Computed values

- triclinic Mg₂MnSbO₆ in P1: r2SCAN+U site-averaged Mn spin moment (incl. induced contributions) 4 μ_B
- Rb2AgMnBr5 in Cmc21: r2SCAN+U+rVV10 site-averaged Mn spin moment (incl. induced contributions) 5 μ_B